Simulation summary

r2SCAN gives Ti2Ta2Nb2C3 (C2/m) (+1.5% equibiaxial strain in (001)) a maximum first-shell bond length around tantalum of 2.197 Å and an out-of-plane strain normal to (001) of -1.095 %.